Simulation summary

compound  symmetry  system  measured  functional  electronic specific heat coefficient [mJ/(mol K²)]
Hf2V3Mo2  C2/m  -  -  PBEsol+DMFT  33.285
Mo1 S4 Ta1  Pc, No. 7  -  -  PBEsol+DMFT  5.970
Hf2TaNbN2  P4mm  -  -  PBEsol+DMFT  7.272
P1 Se2 Ti2  R-3m, No. 166  2D sheet, 1 layer thick  -  PBEsol+DMFT  5.260
Mg2HfZrCo2Ga2  P-4m2  on the lattice of Mg2HfZrRh2Ga2  -  PBEsol+DMFT  34.328
Pd1 Sc1  Pm-3m, No. 221  -  Sommerfeld coefficient = 3.68 mJ/(mol K²) (CsCl type)  PBEsol+DMFT  2.970
Ir1 O4 Ru1  Pmn2_1, No. 31  (001)-plane biaxial strain: -1.2%  -  PBEsol+DMFT  11.022
V5S8 (pentavanadium octasulfide)  C2/m, No. 12  (100)-plane biaxial strain: +1%  -  PBEsol+DMFT  73.92
S1 Se5 Ti2 V1  P3m1, No. 156  +1.5% shear, axes [11-20] and [1-100]  -  PBEsol+DMFT  26.010
In2 N1 V6  Fm-3m, No. 225  -  -  PBEsol+DMFT  36.828
PrRh2Si2  I4/mmm  (100) surface, 4.0 Å film  -  PBEsol+DMFT  7.100
L12 PtNi3  Pm-3m  +3% uniaxial strain along [110]  -  PBEsol+DMFT  39.952